Simulation summary

| Formula | Symmetry | Functional | Result |
|---|---|---|---|
| zinc-blende copper monobromide | - | DFT (r2SCAN) | unit-cell volume (8 atoms) 180.9 Å³; volume per atom 22.61 Å³ |
| HfMoN₂ | P-6m2, no. 187 | DFT (PBEsol) | unit-cell volume 49.42 Å³; number of formula units Z 1; volume per atom 12.35 Å³ |
| Ag4CdHgSi2Se2Te6 | Cm | hybrid DFT (HSE06) | unit-cell volume 965.2 Å³; number of formula units Z 2 |
| Ge₂Si | P-3m1, no. 164 | DFT (r2SCAN) | unit-cell volume 131.0 Å³; number of formula units Z 2; volume per atom 21.83 Å³ |
| ZnBeS₂ | I-42d, no. 122 | DFT (r2SCAN) | unit-cell volume (Z = 4) 268.8 Å³ |
| NaInS₂ | P-3m1, no. 164 | DFT (r2SCAN) | unit-cell volume (Z = 1) 84.31 Å³ |
| AgAl6 | C2/m | DFT (PBEsol) | unit-cell volume (14 atoms) 227.8 Å³; volume per atom 16.27 Å³ |
| Ti₂₃S₂₅ | Pm, no. 6 | DFT (r2SCAN) | unit-cell volume 734.9 Å³; number of formula units Z 1; volume per atom 15.31 Å³ |
| MgGa₂SnN₄ | Pc, no. 7 | r2SCANh | unit-cell volume (Z = 2) 199.2 Å³; volume per atom 12.45 Å³ |
| Ga₅PAs₃Sb | R3m, no. 160 | DFT (r2SCAN) | unit-cell volume (hexagonal axes) 702.1 Å³; number of formula units Z 3 |
| KTlBi₂S₄ | Imma, no. 74 | r2SCAN+rVV10 | unit-cell volume (32 atoms) 848.6 Å³ |
| beta-zirconium chloronitride | - | r2SCAN+rVV10 | unit-cell volume (hexagonal axes, 18 atoms) 310.7 Å³ |
| LiNi₂Ga | I4/mmm, no. 139 | DFT (r2SCAN) | unit-cell volume (Z = 2) 89.12 Å³ |
| MgPd₅P₄ | P4/mbm, no. 127 | r2SCAN+rVV10 | unit-cell volume 311.4 Å³; number of atoms in the cell 20 |
| SnGe | P-3m1, no. 164 | DFT (r2SCAN) | unit-cell volume 116.2 Å³; number of atoms in the cell 4; volume per atom 29.04 Å³ |
| CaMg₃La₂Pt₄ | C222, no. 21 | DFT (r2SCAN) | unit-cell volume 444.0 Å³; number of formula units Z 2 |